At the DFT-PBEsol level, intermetallic Pt3HgTl2 (P6/mmm, No. 191) shows a phonon contribution to the resistivity at T = 300 K along the best-conducting axis of 9.03 uOhm cm, a ratio of the largest to the smallest principal resistivity of 2.75, a phonon contribution to the electrical resistivity at 77 K (Ziman formula) of 3.45 uOhm cm, a relative temperature coefficient of the electron-phonon resistivity, d(ln ρ)/dT, at 300 K of 0.34 % per K, a Drude scattering time τ at 300 K of 11.5 fs and a plasma frequency (PBEsol) of 5.22 eV. According to DFT-PBEsol, YAlSi (yttrium aluminum silicide) (P63/mmc, No. 194) has a phonon contribution to the resistivity at T = 300 K along the best-conducting axis of 19.96 uOhm cm, a ratio of the largest to the smallest principal resistivity of 1.47, a phonon contribution to the electrical resistivity at 77 K (Ziman formula) of 2.88 uOhm cm, a relative temperature coefficient of the electron-phonon resistivity, d(ln ρ)/dT, at 300 K of 0.39 % per K, a Drude scattering time τ at 300 K of 31.6 fs and a plasma frequency (PBEsol) of 2.63 eV.